Calculated properties

We ran r²SCAN on SmRh2B2C [I4/mmm, No. 139] and found that its convex hull distance ΔE_hull is 0.0 meV atom⁻¹, its total DOS at the Fermi energy is 0.32 per eV per atom, its unenhanced Sommerfeld coefficient γ is 4.62 mJ/(mol K²) and its crystal density is 8.65 g cm⁻³.

When ScMgIr2 [P4/mmm] is calculated with r²SCAN, the convex hull distance ΔE_hull is 11 meV atom⁻¹, the atomization energy per atom is 5.76 eV per atom, the total DOS at the Fermi energy is 0.32 per eV per atom, the unenhanced Sommerfeld coefficient γ is 3.04 mJ/(mol K²), the crystal density is 12.06 g cm⁻³ and the formation energy with SOC is -0.737 eV per atom.

When the Ir-In-Sn compound IrIn2Sn [Cmcm, No. 63] is calculated with r²SCAN, the convex hull distance ΔE_hull is 124 meV atom⁻¹, the atomization energy per atom is 3.96 eV per atom, the total DOS at the Fermi energy is 0.33 per eV per atom, the unenhanced Sommerfeld coefficient γ is 3.12 mJ/(mol K²), the crystal density is 10.6 g cm⁻³ and the formation energy with SOC is -0.154 eV per atom.

We ran r²SCAN on MnPd7Sb2Te2 [I4/mmm, No. 139] and found that its convex hull distance ΔE_hull is 93 meV atom⁻¹, its atomization energy per atom is 3.83 eV per atom, its total DOS at the Fermi energy is 0.38 per eV per atom, its unenhanced Sommerfeld coefficient γ is 10.7 mJ/(mol K²), its crystal density is 8.93 g cm⁻³ and its formation energy with SOC is -0.366 eV per atom.